When CaRhZn in Imma is calculated with N12, the unit cell volume (Z = 4) is 214.1 Å³. We ran DFT (LDA) on CsInSeTe in Pmm2 and found that its unit cell volume (4 atoms) is 162.4 Å³ and its volume per atom is 40.60 Å³. When AuSn in Cmmm is calculated with DFT-PBEsol, the unit cell volume is 84.72 Å³ and the number of atoms in the cell is 4. When MgN2Ti in P3m1 is calculated with DFT-PBEsol, the cell volume V (4 atoms) is 43.16 Å³. We ran r2SCAN+rVV10 on KS9 in C2 and found that its volume of the conventional unit cell (Z = 4) is 1056 Å³ and its volume per atom is 26.41 Å³. When BCuTi in P-3m1 is calculated with r2SCAN-L, the cell volume V is 69.85 Å³ and the number of atoms in the cell is 6. When GeLi2MoN4 in I-4 is calculated with SOGGA, the cell volume is 186.8 Å³, the number of formula units Z is 2 and the volume per atom is 11.68 Å³. When InRh2Sn in P4/mmm is calculated with hybrid DFT (HSE06), the unit-cell volume (4 atoms) is 65.93 Å³. When AgAuNiSr in R3m is calculated with OFR2, the cell volume (hexagonal axes, 12 atoms) is 265.4 Å³. We ran r2SCAN+U on FeLa2O6Rh in R-3 and found that its unit-cell volume (hexagonal axes, 30 atoms) is 367.8 Å³. We ran DFT (r2SCAN) on Ga2Hf2W in P4/mbm and found that its volume of the unit cell is 174.4 Å³ and its number of atoms in the cell is 10. We ran DFT-PBEsol on Hf2O9Pb3Zr in Cm and found that its unit cell volume is 427.2 Å³, its number of atoms in the cell is 30 and its volume per atom is 14.24 Å³.